First-principles data

1. Li8FeO6 (P-1): HSE06 hybrid DFT calculated bandgap energy 2.14 eV
2. Sr2PrSbO6 (P21/c): r2SCAN meta-GGA ρ 5.93 g/cc, E_compound − E_competing phases -19 meV atom⁻¹ [measured: Sr2PrSbO6 (tetragonal): density = 6.02 g/cm³]
3. GdNi3Al9 (R32): r2SCAN meta-GGA total magnetic moment per atom 0.00 μB per atom
4. Zn3MnO4 (Pmn21): r²SCAN+U and HSE06 C11 193 GPa, C12 123 GPa, C13 112 GPa, C22 193 GPa, C23 112 GPa, C33 201 GPa
5. hcp titanium: optB88-vdW softest optical mode frequency at q = 0 (negative if unstable) 126.4 cm^-1
6. GaSnAsO6 (P-31c): r2SCAN meta-GGA minimum As–O interatomic distance 1.83 Å, minimum Ga–O interatomic distance 1.95 Å, minimum Sn–O interatomic distance 2.09 Å
7. Ge/Al0.75Ga0.25As on GaAs0.5P0.5(110): HSE06 + SOC valence band step from Al0.75Ga0.25As to Ge 1.109 eV, calculated bandgap of Ge 0.556 eV, calculated bandgap of Al0.75Ga0.25As 1.666 eV
8. MgPb2SnTeS3 (Pm): r2SCAN meta-GGA avg. distance from Te to its 6 NNs 3.124 Å, avg. distance from S to its 6 NNs 2.971 Å
9. cubic diamond (carbon), defect pair of a substitutional Si impurity and a substitutional N impurity (Si_C–N_C): r2SCAN meta-GGA E(d = 2.52 Å) − E(nearest pair) for q = +1 (lowest found) 1.29 eV, E(d = 2.95 Å) − E(nearest pair) for q = +1 (lowest found) 1.26 eV, E(d = 3.56 Å) − E(nearest pair) for q = +1 (lowest found) 1.26 eV
10. SrMgZn (P21/c): r2SCAN meta-GGA volume-specific absorption cross-section σ_abs/V of a small sphere in H₂O (400–700 nm) 29 μm²/μm³, volume-specific absorption cross-section σ_abs/V of a small sphere in H₂O (700–1350 nm) 4.1 μm²/μm³
11. rock salt dysprosium monoselenide: r2SCAN meta-GGA mean Dy Bader volume 17.2 Å³, mean Se Bader volume 29.9 Å³
12. NbS2–monolayer MoTe2 interface: r²SCAN+rVV10 unrelaxed interfacial cleavage energy 0.367 J/m^2, sheet-to-surface distance 3.42 Å, contact work function 6.30 eV, vacuum-level shift ΔE_vac upon sheet adsorption -1.18 eV